Simulation summary

MnPd4Cd3 [P2_1/m, monoclinic]
functional: r2SCAN meta-GGA
largest atomic moment: 4.26 μB
magnetisation: 0.00 T
size of the spin polarisation at Fermi level: 0.00 %
lead of parallel spins over the best other order: -17 meV per magnetic atom